r2SCAN run on Ta3Ni5Sb5 [C2], 121Sb Mössbauer spectrum finished: average isomer shift relative to InSb = 2.01 mm/s
r2SCAN+rVV10 run on Mo₆NdSe₄S₄ [R3], no spin finished: ρ = 6.59 g/cm3, D(EF) = 0.451 per eV per atom
r2SCAN shifted to the HSE06 gap+SOC run on calcioaravaipaite (AlPbCa₂F₉) finished: long-wavelength refractive index = 1.56, optical permittivity ε_opt = 2.45, refractive index n (λ = 589 nm) = 1.58, birefringence Δn at long wavelengths = 0.020, optical birefringence at 589 nm = 0.021, Vd = 58
r2SCAN+SOC run on Ga₂SbS₄ [P4/nnc], hole-type charge carriers finished: Seebeck coefficient at 900 K and a carrier concentration of 1e+18 cm⁻³ = 774 μV K⁻¹, Seebeck coefficient at 900 K and a carrier concentration of 1e+19 cm⁻³ = 575 μV K⁻¹, Seebeck coefficient at 900 K and a carrier concentration of 1e+20 cm⁻³ = 377 μV K⁻¹, Seebeck coefficient at 900 K and a carrier concentration of 1e+21 cm⁻³ = 181 μV K⁻¹
r2SCAN run on Al₂GaPt₂NiHf₃ [Amm2] finished: ρλ along the worst axis = 406 ×10⁻¹⁶ Ω m²
HSE06 run on CoMo₂W₂ [Cm], (010) slab, 4.7 Å film finished: net magnetization = 0.4 Bohr magnetons per atom
r2SCAN+U run on CoTl₂F₄ [C2/m] finished: largest sphere-integrated spin magnetisation = 2.62 μB
r2SCAN+rVV10 shifted to the HSE06 gap run on C₄H₄CdN₄O₆ [P2₁/c] finished: long-wavelength refractive index = 1.71, optical permittivity ε_opt = 2.92, refractive index n (λ = 589 nm) = 1.74, birefringence Δn at long wavelengths = 0.141, optical birefringence at 589 nm = 0.152, Vd = 33